DFT results

r2SCAN+U gives MoCrSr2O6 (C2/m) an effective mass of holes in the b direction of 1.1 m_0 and a mh* along c of 1.2 m_0.